Simulation summary

In$_{3}$P (R$\bar{3}$m)
functional: r²SCAN+rVV10
volume: 24.1 Å³/atom

TaRhSi (P21/m)
functional: r2SCAN
energy of formation: -0.85 eV/atom

La$_{2}$PSe (Pmmn)
functional: r²SCAN+rVV10
field gradient Vzz (P): 1.11 ×10²¹ V/m²
field gradient's asymmetry (P): 0.48
field gradient Vzz (Se): -1.27 ×10²¹ V/m²
field gradient's asymmetry (Se): 0.57

Pt$_{3}$TiS$_{8}$ (P$\bar{3}$m1), neutral Ti vacancy ($\mathrm{V_{Ti}}$), 48-atom cell, from the pure elements
functional: optB88-vdW
remark: doubtful: it includes the strain energy of another functional's geometry
defect formation energy: 7.06 eV

BiSnSb (P3m1)
functional: r²SCAN+rVV10
electrons per atom (filled shells, Bi 6p): 3.1
band centre from the Fermi level (filled shells, Bi 6p): -2.91 eV
electrons per atom (filled shells, Sb 5s): 1.7
band centre from the Fermi level (filled shells, Sb 5s): -9.19 eV
electrons per atom (filled shells, Sb 5p): 3.2
band centre from the Fermi level (filled shells, Sb 5p): -3.03 eV

ZrPtIn (P-62c)
functional: r2SCAN
shear modulus: 71.5 GPa
Young's modulus: 185 GPa
Poisson ratio: 0.30
density: 11.4 g/cm³
hydrostatic bulk modulus: 151 GPa
universal anisotropy index: 0.16

Hf$_{6}$Ag$_{7}$F$_{31}$ (R$\bar{3}$)
functional: r2SCAN
electrons per atom (filled shells, Ag 4d): 10
band centre from the valence band top (filled shells, Ag 4d): -0.55 eV
electrons per atom (filled shells, Hf 5d): 1.4
band centre from the valence band top (filled shells, Hf 5d): -5.85 eV
electrons per atom (filled shells, F 2p): 5.6
band centre from the valence band top (filled shells, F 2p): -4.45 eV

Cd$_{5}$S$_{4}$Se (R3m), +0.5% biaxial strain in the (0001) plane
functional: r2SCAN
calculated smallest direct gap: 1.182 eV